{"compound": "CoPt2Zn", "space_group": "P4mm", "method": "DFT (LDA)", "unit cell volume [Å³]": 52.22, "number of formula units Z": 1}
{"compound": "FeO2Sr", "space_group": "P4/mmm", "method": "PET-OMat-S (machine-learned potential)", "unit cell volume [Å³]": 57.69, "number of formula units Z": 1}
{"compound": "monoclinic Cu2S3Si", "method": "DFT-PBEsol", "unit cell volume (24 atoms) [Å³]": 409.2}
{"compound": "full-Heusler Co2FeGe", "method": "DFT-PBE", "unit cell volume [Å³]": 189.6, "number of atoms in the cell": 16, "volume per atom [Å³]": 11.85}
{"compound": "AuInSn", "space_group": "P42/mmc", "method": "DFT-PBEsol", "unit cell volume (6 atoms) [Å³]": 144.1}
{"compound": "As2K2Pt", "space_group": "Cmcm", "method": "DFT (r2SCAN)", "unit cell volume [Å³]": 562.8, "number of atoms in the cell": 20}
{"compound": "FeSi-type cobalt monogermanide", "method": "DFT (LDA)", "unit cell volume (8 atoms) [Å³]": 93.85}
{"compound": "Ge2Si", "space_group": "Fm-3m", "method": "RPBE", "unit cell volume (12 atoms) [Å³]": 251.5, "volume per atom [Å³]": 20.95}
{"compound": "C2H10CrN2O4", "space_group": "P212121", "method": "r²SCAN+U+rVV10", "unit cell volume [Å³]": 669.6, "number of formula units Z": 4}
{"compound": "spinel LiO4Ti2", "method": "vdW-DF-cx", "unit cell volume [Å³]": 587.4, "number of atoms in the cell": 56}
{"compound": "CuHfPdSi2", "space_group": "I-4m2", "method": "DFT (r2SCAN)", "unit cell volume [Å³]": 147.9, "number of atoms in the cell": 10}
{"compound": "hexagonal GaO3Y", "space_group": "P63cm", "method": "r²SCAN+rVV10", "unit cell volume (30 atoms) [Å³]": 366.0, "volume per atom [Å³]": 12.20}